First-principles data

Compound & Space group & System & Theory & Remark & Result \\
\hline
Ga2TeS2 & No. 9 & - & r2SCAN+rVV10 & - & mean on-site force constant Φii of Ga 164 N/m; mean on-site force constant Φii of Te 134 N/m; mean on-site force constant Φii of S 139 N/m \\
C16H14CoN4O2S2 & P-1 & - & r2SCAN+rVV10 & - & B/G 2.49; longitudinal wave speed cL 3.61 km s⁻¹; transverse elastic wave velocity vt 1.85 km s⁻¹; mean acoustic wave velocity 2.07 km s⁻¹; Debye characteristic temperature 280 K; κ_min 0.84 W/mK \\
Pt(SO4)2 & No. 12 & - & r²SCAN & - & r²SCAN bandgap excluding SOC 2.25 eV \\
SnGe7Te8 & No. 160 & C_i & a hydrogen-like model (on r2SCAN+rVV10's band mass) & a hydrogen-like estimate & acceptor level above the VBM 0.00 eV; deepest defect energy level (above the VBM or below the CBM, whichever is closer) 0.00 eV \\
TiP-type HfP & P63/mmc & - & r²SCAN & - & G 90 GPa; modulus of elasticity 226 GPa \\
MnPd3As2 & No. 2 & - & r²SCAN & - & mean Bader atomic volume of manganese 10.8 Å3; mean Bader atomic volume of palladium 16.4 Å3; mean Bader atomic volume of arsenic 17.1 Å3 \\
NaCa2PuBr8 & No. 10 & - & HSE06 & - & calculated band-gap energy 3.38 eV \\
Cs2NiPuO6 & No. 12 & - & r2SCAN+U & - & electron effective mass 16.00 m_0 \\